Computed values

orthorhombic CdPtSn₂O₆ (cadmium platinum tin oxide) in Cmmm, orthorhombic; r2SCAN meta-GGA; volume of the unit cell 251.8 Å³; number of atoms in the cell 20; volume per atom 12.59 Å³
rhombohedral LuCuS₂ (lutetium copper sulfide) in R3̄m, rhombohedral; r2SCAN+rVV10; volume of the unit cell (hexagonal axes) 215.6 Å³; number of formula units Z 3; volume per atom 17.97 Å³
WZr3SeTe7 in Pm; rev-vdW-DF2; volume of the unit cell (Z = 1) 340.8 Å³
rhombohedral Ca-La-Ni compound CaLa₃Ni₈ in R3m, rhombohedral; r2SCAN meta-GGA; volume of the unit cell (hexagonal axes, Z = 3) 573.1 Å³
orthorhombic Mg₂Al₂O₅ (magnesium aluminum oxide) in Ima2, orthorhombic; GGA-PBEsol; volume of the unit cell 349.6 Å³; number of atoms in the cell 36
InAlSb2 in P3m1; PET-OMAD-S (machine-learned potential); volume of the unit cell (4 atoms) 126.8 Å³
chalcopyrite BeSiN2 in I-42d; MS-B86bl; volume of the unit cell 135.5 Å³; number of atoms in the cell 16
tetragonal BeSnSb₂ (beryllium tin antimonide) in I4̄2d, tetragonal; r2SCAN meta-GGA; volume of the unit cell (Z = 4) 450.7 Å³
cubic KO₃Ta; WC; volume of the unit cell 63.51 Å³; number of formula units Z 1
hexagonal Ge₂HfN₄ in P6₃/mmc, hexagonal; r2SCAN meta-GGA; volume of the unit cell (Z = 2) 177.7 Å³
monoclinic Ca-Zn-Bi compound CaZn₂Bi₂ in C2/m, monoclinic; HSE06 hybrid DFT; volume of the unit cell (10 atoms) 277.1 Å³
cubic Li-Nb-Fe-Pb compound LiNbFePb in F4̄3m, cubic; GGA-PBEsol; volume of the unit cell 235.0 Å³; number of formula units Z 4; volume per atom 14.69 Å³
orthorhombic BrCl₃Lu₂S₄Sc₂ in Fmm2, orthorhombic; rVV10; volume of the unit cell (48 atoms) 1205 Å³
AgCuAl2S4 in I-4; PET-MAD-S 1.6 (machine-learned potential); volume of the unit cell (16 atoms) 316.2 Å³
CSi3 in R3m; PET-OMAD-S (machine-learned potential); volume of the unit cell (hexagonal axes) 174.4 Å³; number of atoms in the cell 12; volume per atom 14.54 Å³
tetragonal AgAlSnSe₄ (silver aluminum tin selenide) in I4̄, tetragonal; r2SCAN meta-GGA; volume of the unit cell (14 atoms) 383.9 Å³
orthorhombic Ruddlesden–Popper La₄Ni₃O₁₀ in Cmce, orthorhombic; GGA-PBE; volume of the unit cell 841.8 Å³; number of atoms in the cell 68
Rb3CePu2Se6 in C2/m; r2SCAN+rVV10; volume of the unit cell 771.4 Å³; number of atoms in the cell 24
anatase (O₂Ti); GGA-PBEsol; volume of the unit cell 136.2 Å³; number of formula units Z 4
monoclinic CuZnGaSe₃ (copper zinc gallium selenide) in Cm, monoclinic; r2SCAN meta-GGA; volume of the unit cell 534.4 Å³; number of formula units Z 4
orthorhombic Al-Sn-Cu compound Al₃SnCu₂ in Fmm2, orthorhombic; r2SCAN+SOC; volume of the unit cell (Z = 4) 380.0 Å³
monoclinic AlB (aluminum boride) in C2, monoclinic; r2SCAN meta-GGA; volume of the unit cell 1587 Å³; number of formula units Z 72
orthorhombic TlRhO₃ (thallium rhodium oxide) in Cmcm, orthorhombic; r2SCAN meta-GGA; volume of the unit cell 232.6 Å³; number of atoms in the cell 20
orthorhombic BaThS₃ (barium thorium sulfide) in Cmcm, orthorhombic; r2SCAN meta-GGA; volume of the unit cell (20 atoms) 580.6 Å³
trigonal Co-Ni-Cu-Al compound CoNiCuAl₃ in P3m1, trigonal; EAM (force field); volume of the unit cell (Z = 1) 80.03 Å³
orthorhombic GeO₈Ti₃ in Cmmm, orthorhombic; r2SCAN+U+rVV10; volume of the unit cell 242.6 Å³; number of formula units Z 2; volume per atom 10.11 Å³
orthorhombic Mo-Rh-Ir compound MoRhIr₂ in Amm2, orthorhombic; r2SCAN meta-GGA; volume of the unit cell (16 atoms) 228.0 Å³
cubic BN₃Sc₃Zr in Pm3̄m, cubic; r2SCAN meta-GGA; volume of the unit cell (8 atoms) 97.68 Å³
orthorhombic Zn₂TaN₃ (zinc tantalum nitride) in Cmc2₁, orthorhombic; r2SCAN meta-GGA; volume of the unit cell (24 atoms) 302.0 Å³
rhombohedral ClCs₄I in R3̄m, rhombohedral; vdW-DF3-opt2; volume of the unit cell (hexagonal axes, 18 atoms) 1196 Å³
monoclinic RhTiS₃ (rhodium titanium sulfide) in P2₁/c, monoclinic; r2SCAN+rVV10; volume of the unit cell (20 atoms) 329.6 Å³
SnGeSi14C4 in Pm; GFN1-xTB (tight binding) (remark: doubtful: this method may have relaxed the cell to another structure than the given one); volume of the unit cell 362.8 Å³; number of atoms in the cell 20; volume per atom 18.14 Å³